Pu<sub>2</sub>YTl<sub>3</sub>Se<sub>6</sub> in C2/m, no. 12; r2SCAN+rVV10; formation energy per atom -1.47 eV/atom
FeCu2Al4 in I4/mmm; optB86b-vdW (remark: doubtful: it includes the strain energy of another functional's geometry); formation energy per atom -0.25 eV/atom
C<sub>2</sub>CdN<sub>2</sub>S<sub>2</sub> in P2<sub>1</sub>/c, no. 14; DFT-LDA (remark: doubtful: it includes the strain energy of another functional's geometry); formation energy per atom 0.13 eV/atom; vs experiment: C2CdN2S2 (phase not stated): formation enthalpy = 12.43 kcal/mol (298 K)
Zr<sub>3</sub>Cu<sub>2</sub>Na<sub>2</sub>S<sub>8</sub> in C2/m, no. 12; r²SCAN; formation energy per atom -1.50 eV/atom
AlCrV<sub>4</sub> in C2/m, no. 12; r²SCAN; formation energy per atom -0.08 eV/atom
Hg<sub>8</sub>Ge in I4/mmm, no. 139; r²SCAN; formation energy per atom 0.14 eV/atom
PdSr<sub>3</sub>Ca in I4mm, no. 107; PET-MAD-S 1.6 (machine-learned potential); formation energy per atom -0.27 eV/atom
Co<sub>5</sub>Zr in F-43m, no. 216; HSE; formation energy per atom -0.20 eV/atom
SnCsH in Ama2, no. 40; GGA-PBEsol; formation energy per atom -0.23 eV/atom
V2C in Pbcn; DFT-LDA; formation energy per atom -0.54 eV/atom; vs experiment: V2C (phase not stated): formation enthalpy = -147.5 kJ/mol (298 K)
CeLa<sub>2</sub>Cs<sub>3</sub>Se<sub>6</sub> in C2/m, no. 12; r2SCAN+rVV10; formation energy per atom -2.07 eV/atom
USc<sub>3</sub>Tl<sub>4</sub>S<sub>8</sub> in R-3m, no. 166; r²SCAN; formation energy per atom -1.52 eV/atom
Cs2KLuF6 in I4/m; r²SCAN; formation energy per atom -3.59 eV/atom
Cs2OsO5 in Fmm2; r2SCAN+rVV10; formation energy per atom -1.51 eV/atom
Zn<sub>2</sub>SSe in P-4m2, no. 115; HSE; formation energy per atom -0.92 eV/atom
La2Be3SiB4O14 in P1; r²SCAN; formation energy per atom -3.04 eV/atom
Be<sub>3</sub>(PO<sub>4</sub>)<sub>2</sub> (beryllium phosphate) in C2/c, no. 15; HSE; formation energy per atom -2.62 eV/atom
PtSn<sub>2</sub>HfS<sub>8</sub> in P3m1, no. 156; r²SCAN (remark: doubtful: it includes the strain energy of another functional's geometry); formation energy per atom -0.82 eV/atom
Hg<sub>3</sub>Ce in P6<sub>3</sub>/mmc, no. 194; r²SCAN; formation energy per atom -0.44 eV/atom
Mg<sub>3</sub>HgSe<sub>3</sub>Te in P3m1, no. 156; WC (remark: doubtful: it includes the strain energy of another functional's geometry); formation energy per atom -0.92 eV/atom
PtTaS<sub>2</sub>Se<sub>2</sub> in Pm, no. 6; OFR2 (remark: doubtful: it includes the strain energy of another functional's geometry); formation energy per atom -0.64 eV/atom
DyVO<sub>4</sub> (dysprosium vanadate) in I4<sub>1</sub>/amd, no. 141; GGA-PBEsol; formation energy per atom -3.10 eV/atom
Pd<sub>2</sub>PtMg<sub>3</sub> in P4/mmm, no. 123; MS-PBEl; formation energy per atom -0.78 eV/atom
Sc<sub>2</sub>HgSeTe<sub>3</sub> in P1, no. 1; HSE; formation energy per atom -0.98 eV/atom